Simulation summary

[HSE06] InSbTe2 (P4/mmm): conventional cell volume = 121.6 Å³, number of atoms in the cell = 4
[r2SCAN] MgCd2S2Se (Imm2): conventional cell volume = 307.1 Å³, number of formula units Z = 2
[optB88-vdW] PdTe (P6_3mc): conventional cell volume = 112.1 Å³, number of atoms in the cell = 4, volume per atom = 28.03 Å³
[HSE06] CuMg3Zn2 (Amm2): conventional cell volume = 218.1 Å³, number of formula units Z = 2
[r2SCAN+D4] As2O3 (Fdd2): conventional cell volume = 1295 Å³, number of atoms in the cell = 80
[r2SCAN+rVV10] AgSnF6 (P-1): conventional cell volume (Z = 1) = 111.0 Å³, volume per atom = 13.87 Å³
[PBE] KBaBN2 (Cmcm): conventional cell volume (20 atoms) = 385.6 Å³
[PET-OMat-S (machine-learned potential)] YFeSi (P4/nmm): conventional cell volume (Z = 2) = 106.1 Å³
[vdW-DF2] Na2O2 (P-62m): conventional cell volume = 154.2 Å³, number of atoms in the cell = 12, volume per atom = 12.85 Å³
[PBEsol] ordered Hg0.75Zn0.25Se0.5Te0.5 (Cm): conventional cell volume = 477.0 Å³, number of atoms in the cell = 16
[SevenNet-l3i5 (machine-learned potential)] InBN2 (R3m): conventional cell volume (hexagonal axes, Z = 3) = 129.0 Å³, volume per atom = 10.75 Å³
[HSE06] Ra2BaWO6 (R-3): conventional cell volume (hexagonal axes) = 522.9 Å³, number of formula units Z = 3
[r2SCAN+rVV10] SrMnBeAs2 (P4/nmm): conventional cell volume = 198.8 Å³, number of atoms in the cell = 10
[r2SCAN] LaCoSi2 (R-3m): conventional cell volume (hexagonal axes, Z = 3) = 215.3 Å³
[PET-OMat-S (machine-learned potential)] BaPt2BAs (I4mm): conventional cell volume (10 atoms) = 205.2 Å³
[rev-vdW-DF2] FePO3 (C2/m) (remark: not the ground state): conventional cell volume = 226.6 Å³, number of atoms in the cell = 20, volume per atom = 11.33 Å³
[optB88-vdW] GaAlAsSb (P3m1): conventional cell volume = 107.6 Å³, number of formula units Z = 1
[r2SCAN+U] ZnCrF5 (C2/c): conventional cell volume = 339.6 Å³, number of atoms in the cell = 28
[SCAN] PdTe2 (Pa-3): conventional cell volume = 285.9 Å³, number of atoms in the cell = 12
[PBE+D3(BJ)] ordered BiSbSe1.5Te1.5 (C2/m): conventional cell volume (20 atoms) = 593.9 Å³
[PBE] LiSbSe2 (Cm): conventional cell volume = 196.3 Å³, number of atoms in the cell = 8
[r2SCAN+D3(BJ)] Hf2TiS6 (P-1): conventional cell volume = 190.4 Å³, number of atoms in the cell = 9
[PBEsol] In2PSb (R3m): conventional cell volume (hexagonal axes) = 358.1 Å³, number of atoms in the cell = 12, volume per atom = 29.84 Å³
[r2SCAN+rVV10] InGaSe2 (C2/c): conventional cell volume = 414.6 Å³, number of formula units Z = 4